Computed values

[HSE06 with spin–orbit coupling] HfZr2N4 (No. 63), free carriers (electrons): highest power factor over relaxation time (300 K) = 5.4 ×10¹⁰ W/(m K² s), highest power factor over relaxation time (600 K) = 13 ×10¹⁰ W/(m K² s), highest power factor over relaxation time (900 K) = 22 ×10¹⁰ W/(m K² s)